First-principles data

[PET-MAD-S 1.6 (machine-learned potential)] In2ZnSiO4 (space group C2/m), +3% biaxial strain in the (001) plane: volume = 12.6 Å³ per atom
[r2SCAN+SOC] MgCo2Ga (space group P4/mmm): orbital moments (spins along a, Co) = 0.083 μB